DFT results

DFT-r2SCAN gives Ba₅O(PO₄)₃ (space group P6₃/m, no. 176) a root-mean-square displacement of Ba along one axis at 0 K of 0.039 angstrom, a root-mean-square displacement of P along one axis at 0 K of 0.043 angstrom and a root-mean-square displacement of O along one axis at 0 K of 0.069 angstrom. r²SCAN+U+rVV10 predicts that MgMn₅FeO₁₂ (space group P1, no. 1) has a mean combined spin moment of each Fe atom and the polarization it induces of 5 Bohr magnetons.